Computed values

AgCsCl2 [#129]
functional: r2SCAN + spin-orbit coupling
r²SCAN bandgap including SOC: 2.92 eV
measured: AgCsCl2 (Cmcm): optical gap = 4.38 eV (powder, indirect, microcrystals grown with NaCl additive (Na/Ag = 0.5), Tauc plot)

barium metatantalate [#51]
functional: DFT-HSE06
calculated smallest direct gap: 4.68 eV
bandgap calculated with spin–orbit coupling (SOC): 4.05 eV
D_calc: 7.78 g/cc
formation energy with respect to competing phases: 30 meV/atom
measured: BaTa2O6 (hexagonal, P6/mmm): density = 7.65 g/cm³ (experimental density); BaTa2O6 (orthorhombic): band gap = 4.1 eV; BaTa2O6 (tetragonal, P4/mbm): band gap = 3.8 eV

Ir2Rh2Co [#71], 193Ir Mössbauer spectrum
functional: DFT-r2SCAN
iridium isomer shift referenced to metallic iridium: 0.69 mm/s

FePd3Au [C2/c]
functional: MACE-MPA-0 (machine-learned potential)
Voigt–Reuss–Hill shear modulus: 50.69 GPa
Young's modulus (Voigt–Reuss–Hill average): 137.5 GPa
ν (Hill average): 0.356
polycrystalline longitudinal elastic wave velocity vl: 4.286 km/s
polycrystalline shear wave velocity: 2.027 km/s
θD^el: 272.9 K

HgAg2GeF8 [#10]
functional: DFT-HSE06
calculated smallest direct gap: 2.87 eV
bandgap calculated with spin–orbit coupling (SOC): 2.83 eV
calculated spin-orbit-corrected direct band-gap energy: 2.83 eV

Be2Ge2AsP3 [C2], O on P's site, site 2b at 0 0.78 0.5
functional: r2SCAN with HSE06 band edges
no-phonon line energy for hole trapping by the defect in charge state -1: 0.87 eV
reorganisation energy λ for hole capture by a centre of charge -1: 0.29 eV
average phonon energy for hole capture in charge state -1: 33 meV
classical nonradiative hole-trapping barrier (defect charge -1 before capture): 0.28 eV
PL peak position for radiative hole capture by the -1 charge state: 0.58 eV
emission FWHM at 300 K for hole capture in charge state -1: 0.31 eV

CuRh3Hf4 [#139]
functional: DFT-r2SCAN
real dielectric function ε1(633 nm): -5.3
imaginary part of the dielectric function at 633 nm: 9.8

Ru3Ti2As2 [#160], Si(As), Wyckoff site 3a, (x, y, z) = (0, 0, 0.25), atomic chemical potentials minimizing the defect formation energy
functional: r2SCAN with HSE06 band edges
formation energy for EF in the middle of the band gap: 0.17 eV

CuCo2Ti3 [#123]
functional: AM05
mean density of states in a window of roughly ±0.2 eV centred on EF: 1.218 states/eV per atom

zirconium germanate [#88]
functional: DFT-r2SCAN
smallest principal value of the conduction-band effective mass tensor: 0.91 m_e
largest principal value of the conduction-band effective mass tensor: 3.67 m_e
energy separation to the next conduction band at the CBM: 0.51 eV
smallest vertical gap to the next band up among states near the conduction band edge: 0.35 eV
absolute CBM offset between spin channels: 0.00 eV
mh* along the lightest direction: 2.29 m_e

a-Si0.95B0.05O1.83N0.096
functional: r2SCAN+rVV10
remark: a learned potential made the glass; the cells have voids
cv (harmonic, 100 K): 0.253 kJ/(kg K)
cv (harmonic, 150 K): 0.403 kJ/(kg K)
cv (harmonic, 200 K): 0.531 kJ/(kg K)
cv (harmonic, 250 K): 0.641 kJ/(kg K)
cv (harmonic, 300 K): 0.734 kJ/(kg K)
cv (harmonic, 400 K): 0.877 kJ/(kg K)

Sc6AlB10S2 [P-6m2]
functional: DFT-r2SCAN
magnetization M: 0.00 μ_B/atom

D019 Mn3Ge, +2.4% biaxial strain in (11-20), no Poisson relaxation
functional: PBEsol+DMFT
largest screened d-shell local moment in the paramagnetic phase: 3.328 μ_B
largest equal-time local magnetic moment of any d shell: 3.538 μ_B

Ca6Ge2O [#225]
functional: DFT-r2SCAN
average Bader volume of Ca: 15.6 Å^3
average Bader volume of Ge: 49.4 Å^3
average Bader volume of O: 15.3 Å^3

Bi4Al2Ba3 [#15], temperature: 900, bands: hse06, carriers: holes, doping: 19
functional: strained cells' stresses (r2SCAN)
longitudinal (P-wave) modulus fed into AMSET: 48 GPa

Bi2SmO4Cl [#123]
functional: DFT-r2SCAN
Sm RMS displacement per axis at 298 K: 0.076 Å
Bi RMS displacement per axis at 298 K: 0.077 Å
O RMS displacement per axis at 298 K: 0.085 Å
Cl RMS displacement per axis at 298 K: 0.137 Å

AmSr2SbO6 [#14]
functional: DFT-r2SCAN
main component Vzz of the EFG tensor at Sr: -5.13 ×10²¹ V/m²
η of the EFG at Sr: 0.06
Sr quadrupolar coupling magnitude: 37.9 MHz
maximum strontium nuclear quadrupole resonance (NQR) frequency: 6.31 MHz
main component Vzz of the EFG tensor at Sb: -1.47 ×10²¹ V/m²
η of the EFG at Sb: 0.84

AgMg3C4O12 [#5]
functional: DFT-r2SCAN
remark: may be too low, without LO-TO splitting
max. phonon frequency: 1612 cm⁻¹

CuScLa2 [#99]
functional: vdW-DF
E_form: -0.05 eV per atom

cesium hexaiodoplatinate [#225], biaxial ε∥ = +0.75%, (111) plane
functional: DFT-r2SCAN
conduction-band effective mass: 0.42 m_e

ordered K0.4Na0.6At [#12]
functional: r2SCAN+rVV10
average Bader volume of K: 23.9 Å^3
average Bader volume of Na: 10.9 Å^3
average Bader volume of At: 64.9 Å^3

MnNbP [#62]
functional: PBEsol+DMFT at 600 K with a fixed double counting
relative DMFT spectral weight of the magnetic ions at the poorer gap edge (taken as 0 for no gap or a gap set by a wide band): 0.00 %

Hf2ScP3 [#62]
functional: DFT-r2SCAN
average Bader charge of Sc: 1.64 e
average Bader charge of Hf: 1.84 e
average Bader charge of P: -1.78 e

PtZnLa2O6 [#148]
functional: DFT-r2SCAN
isochoric specific heat capacity (298 K): 0.321 kJ/(kg K)